First-principles data

Within DFT-r2SCAN, AgGa6Al2 [P-6m2] is found to have a volume of the unit cell (Z = 1) of 155.6 Å³.

Rb3Rh3Sn4O14 [P1] was studied in DFT-r2SCAN, where its conventional cell volume equals 398.9 Å³ and its number of atoms in the cell equals 24.

Within DFT-PBEsol, Ga3NSb2 [I-4m2] is found to have a unit cell volume (Z = 2) of 260.5 Å³.

Within DFT-PBEsol, Sr4PtAu [P4/mmm] is found to have a conventional cell volume of 202.7 Å³ and a number of atoms in the cell of 6.

Within DFT-PBE, MgW4Pt5 [P4/m] is found to have a unit cell volume (10 atoms) of 157.7 Å³ and a volume per atom of 15.77 Å³.

RhAu3 [Pm-3m] was studied in DFT-PBEsol, where its unit-cell volume equals 64.24 Å³ and its number of formula units Z equals 1.

Cs6BiSbS6 [R3m] was studied in DFT-PBEsol, where its unit cell volume (hexagonal axes, Z = 3) equals 1537 Å³.

Hg2SeTe [R3m] was studied in r2SCAN+D3(BJ), where its volume of the unit cell (hexagonal axes) equals 385.3 Å³ and its number of atoms in the cell equals 12.

KNa2PO4 [I-42m] was studied in DFT-r2SCAN, where its volume of the conventional unit cell (Z = 2) equals 221.3 Å³ and its volume per atom equals 13.83 Å³.

AuSiAs [Pca21] was studied in DFT-r2SCAN, where its unit cell volume equals 254.5 Å³, its number of atoms in the cell equals 12 and its volume per atom equals 21.21 Å³.

bismuth oxysulfide [I4/mmm] was studied in DFT-PBE, where its conventional cell volume equals 183.6 Å³, its number of formula units Z equals 2 and its volume per atom equals 18.36 Å³.

Within DFT-PBEsol, HfZrCrN3 [Imm2] (remark: doubtful) is found to have a cell volume (12 atoms) of 127.9 Å³.